compound & space group & functional & result \\
\hline
calcite-type AlBO$_3$ & - & r²SCAN & Frohlich binding (hole) 349 meV; Frohlich binding (electron) 258 meV \\
monoclinic Bi$_5$Sb$_3$ & Cm & r2SCAN+rVV10 & mean Bader basin volume (Bi) 33.4 Å³; mean Bader basin volume (Sb) 34.7 Å³ \\